Computed values

## HfVMo₂ (space group P2/m, monoclinic)
SevenNet-l3i5 (machine-learned potential) results
unit cell volume: 66.50 Å³
number of atoms in the cell: 4

## RbLuAsI (space group R3m, rhombohedral)
SCAN results
unit cell volume (hexagonal axes): 404.8 Å³
number of formula units Z: 3

## CuMg₂O₃ (space group P4/nmm, tetragonal)
r²SCAN+U+rVV10 results
unit cell volume: 111.7 Å³
number of formula units Z: 2

## YMnB (space group P4/nmm, tetragonal)
r²SCAN+rVV10 results
unit cell volume (Z = 2): 99.36 Å³

## Rb₂Zn₂TeO₆ (space group C2/m, monoclinic)
r2SCAN meta-GGA results
unit cell volume (22 atoms): 326.9 Å³
volume per atom: 14.86 Å³

## NaClO₃ (space group P2₁3, cubic)
HSE06 hybrid DFT results
unit cell volume (20 atoms): 290.0 Å³

## RhAuCd₂In₂ (space group P4/mmm, tetragonal)
MACE-MPA-0 (machine-learned potential) results
unit cell volume: 555.4 Å³
number of atoms in the cell: 24
volume per atom: 23.14 Å³

## LuRhSn (space group P-62m)
GGA-PBEsol results
unit cell volume: 176.3 Å³
number of atoms in the cell: 9

## Rb2ThTeO6 (space group Fm-3m)
r2SCAN meta-GGA results
unit cell volume: 615.2 Å³
number of atoms in the cell: 40

## chalcopyrite-type ZnSnSb₂
r2SCAN meta-GGA results
unit cell volume: 505.1 Å³
number of formula units Z: 4

## SrLa2C6 (space group R-3m)
r2SCAN meta-GGA results
unit cell volume (hexagonal axes, 81 atoms): 1384 Å³

## C₁₂H₄F₄Cl₂O₂ (space group P-1, triclinic)
PET-OMat-S+D3(BJ) (machine-learned potential) results
remark: doubtful: it relaxed to a cell whose proportions differ from the given one's by over 8%
unit cell volume (24 atoms): 309.2 Å³

## Ba₈GeMo₇O₃₂ (space group P2, monoclinic)
r²SCAN+U results
unit cell volume: 804.0 Å³
number of formula units Z: 1
volume per atom: 16.75 Å³

## K₂Li₁₄Zr₃O₁₄ (space group Immm, orthorhombic)
r2SCAN meta-GGA results
unit cell volume (Z = 2): 702.9 Å³

## In₄N₃P (space group R3m, rhombohedral)
GGA-PBEsol results
unit cell volume (hexagonal axes, Z = 3): 423.5 Å³
volume per atom: 17.65 Å³

## KCaGeS3 (space group Cm)
r2SCAN meta-GGA results
unit cell volume (24 atoms): 638.4 Å³